DFT results

Q: What does HSE06 give for the gallium–gallium complex (Ga$_\text{Sn}$–Ga$_\text{Sn}$) in romarchite (SnO)?
A: The metastable double donor level (+2/+1) above E$_{v}$ is 0.58 eV, the metastable double donor level (+2/+1) below E$_{c}$ is 0.03 eV, the metastable double acceptor level (-1/-2) above E$_{v}$ is 0.42 eV and the metastable double acceptor level (-1/-2) below E$_{c}$ is 0.19 eV.

Q: What does r2SCAN give for the oxygen–hafnium complex (O$_\text{i}$–Hf$_\text{In}$) in cubic In$_{2}$O$_{3}$?
A: The metastable donor level (+1/0) above E$_{v}$ is 1.39 eV and the metastable acceptor level (0/-1) above E$_{v}$ is 1.11 eV.

Task: estimate the HSE06 result for the hydrogen–zirconium complex (H$_\text{i}$–Zr$_\text{Hf}$) in orthorhombic hafnium oxide (HfO$_{2}$) (No. 29).
Answer: metastable donor level (+1/0) above E$_{v}$ 5.36 eV, metastable donor level (+1/0) below E$_{c}$ 0.73 eV, metastable acceptor level (0/-1) above E$_{v}$ 2.70 eV and metastable acceptor level (0/-1) below E$_{c}$ 3.38 eV

Q: What does HSE06 give for the gallium–sulfur complex (Ga$_\text{i}$–S$_\text{O}$) in β-Ga$_{2}$O$_{3}$ (remark: S_O–Ga_i(+3) may not be converged)?
A: The metastable transition level (+4/+3) above E$_{v}$ is 0.25 eV, the metastable transition level (+4/+3) below E$_{c}$ is 3.93 eV, the metastable triple donor level (+3/+2) above E$_{v}$ is 3.89 eV and the metastable triple donor level (+3/+2) below E$_{c}$ is 0.29 eV.

Task: estimate the HSE06 result for F on O's site next to Y on Hf's site in HfSiO4 (I41/amd) (remark: the host may rearrange around F_O–Y_Hf(-2)).
Answer: metastable double acceptor level (-1/-2) above E$_{v}$ 5.00 eV and metastable double acceptor level (-1/-2) below E$_{c}$ 2.24 eV

Q: What does r2SCAN give for the fluorine–nitrogen complex (F$_\text{i}$–N$_\text{C}$) in 4H-SiC (No. 186)?
A: The metastable double donor level (+2/+1) above E$_{v}$ is 0.78 eV.

Q: What does HSE06 give for the vacancy–arsenic complex (V$_\text{N}$–As$_\text{N}$) in hexagonal GaN?
A: The metastable triple donor level (+3/+2) above E$_{v}$ is 0.50 eV, the metastable triple donor level (+3/+2) below E$_{c}$ is 2.69 eV, the metastable double donor level (+2/+1) above E$_{v}$ is 0.43 eV and the metastable double donor level (+2/+1) below E$_{c}$ is 2.77 eV.

Task: estimate the HSE06 result for Si on Ga's site next to interstitial H in zinc-blende GaP (F-43m).
Answer: metastable double donor level (+2/+1) above E$_{v}$ 1.14 eV, metastable double donor level (+2/+1) below E$_{c}$ 1.10 eV, metastable donor level (+1/0) above E$_{v}$ 0.02 eV and metastable donor level (+1/0) below E$_{c}$ 2.21 eV

Q: What does PBE0 give for the titanium–germanium complex (Ti$_\text{Al}$–Ge$_\text{Al}$) in wurtzite AlN?
A: The metastable donor level (+1/0) above E$_{v}$ is 4.80 eV and the metastable acceptor level (0/-1) above E$_{v}$ is 4.81 eV.

Q: What does r2SCAN give for the nitrogen–aluminum complex (N$_\text{O}$–Al$_\text{Y}$) in cubic Y$_{2}$O$_{3}$ (No. 206)?
A: The metastable double donor level (+2/+1) above E$_{v}$ is 1.72 eV and the metastable donor level (+1/0) above E$_{v}$ is 1.11 eV.

Q: What does HSE06 give for interstitial H next to interstitial H in CaF2 (Fm-3m)?
A: The metastable double acceptor level (-1/-2) above E$_{v}$ is 5.84 eV and the metastable double acceptor level (-1/-2) below E$_{c}$ is 3.61 eV.